Computed values

crystal, space group, method, plasma frequency [eV], rms Fermi velocity [×10⁵ m/s], resistivity times mean free path [×10⁻¹⁶ Ω m²], lowest plasma frequency [eV], highest plasma frequency [eV], resistivity times mean free path along best axis [×10⁻¹⁶ Ω m²]
Zr2Pt9Au, P4/mmm, r2SCAN meta-GGA, 4.24, 4.19, 12.8, 3.32, 4.63, 11.1